DFT results

cubic LiAl2 [No. 227] was studied in r²SCAN, where its total magnetic moment equals 0.00 μB per formula unit.

rhombohedral KMnSe2 [No. 160] was studied in LDA (remark: not the ground state), where its net magnetic moment equals 3.83 μB/formula unit.

Li2V4O11 [C2/m] was studied in r²SCAN, where its total spin moment equals 0.00 μB per formula unit.

Within r²SCAN, orthorhombic NaLiCrO4 [No. 63] is found to have a net magnetic moment of 0.00 μB per formula unit.

Within r²SCAN, orthorhombic GdLuO3 [No. 62] is found to have a total spin moment per formula unit of 0.00 μB.

tetragonal ZrNi4As2 [No. 136] was studied in LDA, where its total spin moment equals 0.00 μB/formula unit.

tetragonal MnAu2 [No. 139] was studied in LDA, where its total magnetic moment equals 3.87 μB per formula unit.

rhombohedral Li2Ba2Zn15 [No. 166] was studied in r2SCAN+rVV10, where its total magnetization equals 0.00 μB per formula unit.

CsCl-type LuIr was studied in HSE, where its total magnetic moment equals 0.00 μB/formula unit.

cubic CrV4Se8 [No. 216] was studied in r²SCAN, where its total magnetic moment per formula unit equals 10.00 μB.

Within r²SCAN, rhombohedral LaThPbSb [No. 160] is found to have a total spin moment per formula unit of 0.00 μB.

monoclinic FeMoSi2 [No. 4] was studied in vdW-DF-C09, where its magnetic moment equals 0.29 μB/formula unit.